tetragonal Ca5Mg2Zn2Ga (space group P4/mbm, No. 127)
functional: DFT-r2SCAN
optical dielectric constant (real part, 633 nm): -8.5
ε2 at 633 nm: 9.0

half-Heusler YNiBi
functional: HSE06 + SOC
intrinsic conductivity normalised by the relaxation time τ at 300 K: 0.14 ×10¹⁸ per Ω m s
intrinsic conductivity normalised by the relaxation time τ at 600 K: 1.7 ×10¹⁸ per Ω m s
intrinsic conductivity normalised by the relaxation time τ at 900 K: 5.0 ×10¹⁸ per Ω m s

triclinic K3NaAg4(NO3)4F4 (space group P1, No. 1)
functional: G0W0 from r2SCAN
minimum direct gap from r²SCAN-based G₀W₀: 5.37 eV
Eg,dir − Eg (G0W0 on r2SCAN): 0.20 eV

amorphous HfSiO4, C dopant on a Si site (CSi)
functional: DFT-HSE06
remark: this method missed its lab check; a learned potential made the glass
spread (1σ) across sites of the vertical defect level above Ev for charge -2 to -1: 0.61 eV

tetragonal CaMg4Pd5 (space group P4/mmm, No. 123)
functional: DFT-r2SCAN
modulus of rigidity: 22.0 GPa
Young's modulus: 61.2 GPa
Poisson's ratio: 0.39
density: 6.63 g/cm3
bulk modulus under hydrostatic loading: 90.9 GPa
universal anisotropy index A^U: 10

monoclinic ZrO2, Mg dopant on a Zr site (MgZr), in the growth regime where the defect forms most readily
functional: r2SCAN with HSE06 band edges
remark: further charges may be stable
midgap formation energy: 0.51 eV

trigonal In2AlP2As (space group P3m1, No. 156)
functional: DFT-r2SCAN
enthalpy of formation: -0.45 eV atom⁻¹

orthorhombic ordered Cd0.25Zn0.75O(0 1 0) slab (space group Pmn2_1, No. 31), outermost layer CdZnO, subsurface O
functional: DFT-r2SCAN
vertical relaxation of surface zinc (negative towards the centre of the slab): -0.42 angstrom
vertical relaxation of surface cadmium (negative towards the centre of the slab): -0.18 angstrom
vertical relaxation of surface oxygen (negative towards the centre of the slab): -0.04 angstrom

orthorhombic NiPt (space group Cmcm, No. 63)
functional: r2SCAN + SOC
mL(Pt) with spins along the c direction: 0.090 μB
orbital moment μL of Pt for b-axis magnetisation: 0.084 μB

orthorhombic LaFe2Al3 (space group Cmcm, No. 63)
functional: DFT-r2SCAN
maximum sphere-projected spin moment: 2.40 μB
E(best non-AM order) − E(best AM order): -352 meV per magnetic atom

tetragonal Cu4Te5O12Cl4 (space group P4/n, No. 85)
functional: DFT-r2SCAN
abs(m_spin) on Cu (SOC): 0.64 μB

Na3InF6 (space group R-3)
functional: r2SCAN shifted to the HSE06 gap
zero-frequency electronic refractive index: 1.37
high-frequency relative permittivity: 1.88
refractive index n (λ = 589 nm): 1.38
optical anisotropy Δn in the long-wavelength limit: 0.013
optical anisotropy Δn (589 nm): 0.013
Abbe number (νd): 84